Q: What does r2SCAN give for the 189Os Mössbauer spectrum of Li4OsO5 [I4/m]?
A: The δ(Os) relative to the ¹⁸⁹Ir source is -0.75 mm/s.

Q: What does r2SCAN+rVV10 give for recoil-free γ-ray resonance absorption by osmium-189 in Cs₂OsCl₅F [I4mm, #107]?
A: The δ(Os) relative to the ¹⁸⁹Ir source is 0.96 mm/s.